HSE06 gives Cr2PdRb2Se2Te2 [Fmm2] a calculated E_g (direct) of 1.60 eV. r2SCAN gives AlMn4Nb [F-43m] a Mn NQCC (absolute value) of 25.3 MHz, a position of the highest-frequency peak in the manganese NQR spectrum of 6.87 MHz, a V_zz at the Al nucleus of -0.32 ×10²¹ V/m², a η of the EFG at Al of 0.00, an Al NQCC (absolute value) of 1.15 MHz and a position of the highest-frequency peak in the aluminum NQR spectrum of 0.345 MHz.